DFT results

rVV10 gives B2 N1 Sb1 (space group P-6m2, no. 187) a unit cell volume (4 atoms) of 65.33 Å³.
r2SCAN predicts that Ba3GeO5 (space group I4/mcm) has a unit cell volume of 623.5 Å³ and a number of formula units Z of 4.
SCAN+rVV10 gives Co4 Sc1 Zr1 (space group F-43m, no. 216) a unit cell volume of 310.4 Å³ and a number of formula units Z of 4.
r2SCAN predicts that Ba1 O6 Pb1 Tc2 (space group Fm-3m, no. 225) has a unit cell volume (40 atoms) of 515.6 Å³.
PBE gives Ba2InTaO6 (space group P4/mmm) a unit cell volume (Z = 1) of 149.2 Å³.
r2SCAN+U gives Mg2MnAsO6 (space group P1) a unit cell volume (10 atoms) of 98.10 Å³ and a volume per atom of 9.810 Å³.
r2SCANh gives rocksalt yttrium nitride a unit cell volume of 117.0 Å³ and a number of atoms in the cell of 8.
r2SCAN+rVV10 predicts that Nb6 Ni1 S8 (space group P-3, no. 147) has a unit cell volume (Z = 1) of 263.6 Å³ and a volume per atom of 17.57 Å³.
PBEsol gives yttrium dialuminide (space group Fd-3m, no. 227) a unit cell volume (Z = 8) of 480.4 Å³.
CHGNet 0.3.0 (machine-learned potential) predicts that VAlF5 (space group Immm) has a unit cell volume of 176.0 Å³ and a number of formula units Z of 2.
PET-OMAD-S (machine-learned potential) gives orthorhombic indium monosulfide a unit cell volume (Z = 4) of 184.5 Å³.
r2SCAN+rVV10 gives I3 La3 Pb1 (space group I4132, no. 214) a unit cell volume of 2165 Å³, a number of formula units Z of 8 and a volume per atom of 38.66 Å³.